Computed values

At the DFT-HSE06 level, ordered Ba₀.₅Sr₀.₅AuAs in I-4m2 shows a unit-cell volume (12 atoms) of 318.7 Å³.